r2SCAN+rVV10 gives YHIBr in R3m, rhombohedral a layer height h from lowest to highest nucleus of 4.02 Å, a relaxation strain of the exfoliated layer of 0.0 %, an interlayer distance in the bulk crystal of 7.37 Å and a min. interlayer contact length of 4.04 Å.

r2SCAN+rVV10 predicts that Ta3I7 in Cmce, orthorhombic has a layer height h from lowest to highest nucleus of 6.69 Å, a relaxation strain of the exfoliated layer of -0.4 %, an interlayer distance in the bulk crystal of 7.29 Å and a min. interlayer contact length of 3.89 Å.

r2SCAN+rVV10 gives GaSe2 in P-1, triclinic a layer height h from lowest to highest nucleus of 3.20 Å, an interlayer distance in the bulk crystal of 5.73 Å and a min. interlayer contact length of 3.43 Å.

r2SCAN+rVV10 gives Ca2AgSi in R3m, rhombohedral a layer height h from lowest to highest nucleus of 3.54 Å, a relaxation strain of the exfoliated layer of 1.2 %, an interlayer distance in the bulk crystal of 7.19 Å and a min. interlayer contact length of 4.29 Å.